Simulation summary

Compound	Symmetry	Method	Volume of the unit cell (Z = 2) [Å³]
NdAlGe₂	#164	PBEsol	171.6